## ScYSe2 (space group P63/mmc, No. 194)
r2SCAN meta-GGA results
volume of the unit cell (Z = 2): 180.3 Å³

## AuFeY2 (space group P4/mmm, No. 123)
WC results
unit cell volume (4 atoms): 81.87 Å³

## AlGePo (space group R-3m, No. 166)
r2SCAN+D4 results
cell volume (hexagonal axes): 536.6 Å³
number of atoms in the cell: 18

## MgCdHg2Te4 (space group I-4m2)
MACE-MPA-0 (machine-learned potential) results
unit-cell volume: 472.1 Å³
number of atoms in the cell: 16

## MgLa3LiO6 (space group R-3c, No. 167)
r2SCAN meta-GGA results
unit cell volume (hexagonal axes): 890.3 Å³
number of atoms in the cell: 66
volume per atom: 13.49 Å³

## SnCaSb2S6 (space group C2/c, No. 15)
r2SCAN meta-GGA results
volume of the conventional unit cell (40 atoms): 1096 Å³
volume per atom: 27.39 Å³

## Ba3Fe2WO9 (space group P63mc)
r2SCAN+U results
conventional cell volume: 409.5 Å³
number of formula units Z: 2

## Al2Mg3N4 (space group P-3m1, No. 164)
r2SCAN meta-GGA results
conventional cell volume: 99.45 Å³
number of formula units Z: 1

## AlW2C (space group P63/mmc, No. 194)
HSE06 hybrid DFT results
volume of the unit cell: 104.9 Å³
number of atoms in the cell: 8
volume per atom: 13.12 Å³

## Y3RbTe4 (space group P63/mmc, No. 194)
DFT (PBEsol) results
unit-cell volume: 507.8 Å³
number of formula units Z: 2

## Rb2GeOSe2 (space group P-1)
r2SCAN+rVV10 results
unit-cell volume (Z = 2): 361.8 Å³

## NiRuCo2 (space group P-6m2, No. 187)
DFT (PBE) results
remark: not the ground state
unit-cell volume (4 atoms): 47.05 Å³